r2SCAN+rVV10 gives Ti8C5(01-12) [R-3m]/AlInAs2(100) [P-4m2] [zincblende (110)] a minimum interfacial distance of 2.03 Å and an interfacial dipole of -0.609 eV.
r2SCAN+rVV10 gives Pm-3m TmAu(100) on R-3m NiCl2(0001) a minimum interfacial distance of 2.61 Å and an interfacial dipole of -1.40 eV.
r2SCAN+rVV10 gives Pnma Ni3B(010) on P-3m1 HfSe2(0001) a minimum interfacial distance of 2.20 Å and an interfacial dipole of -0.65 eV.
r2SCAN+rVV10 gives TiAl3(101) [I4/mmm]/Zr3GeO8(101) [I-42m] a minimum interfacial distance of 1.79 Å and an interfacial dipole of 1.83 eV.